Simulation summary

## thulium oxide iodide [#129]
r2SCAN+rVV10 with HSE06 band edges results
remark: only lower bounds
p-type limit of EF − EV: -0.18 eV
n-type doping limit (E_CBM − EF): -0.41 eV

## Th2S5 [Pbcn]
r2SCAN with HSE06 band edges results
p-type limit of EF − EV: -0.01 eV
n-type doping limit (E_CBM − EF): 1.06 eV

## IK3O [#221]
r2SCAN+rVV10 with HSE06 band edges results
remark: only lower bounds
p-type limit of EF − EV: -0.38 eV
n-type doping limit (E_CBM − EF): -0.38 eV

## Ag3BO3 [R-3c]
r2SCAN with HSE06 band edges results
p-type limit of EF − EV: -0.08 eV
n-type doping limit (E_CBM − EF): 0.37 eV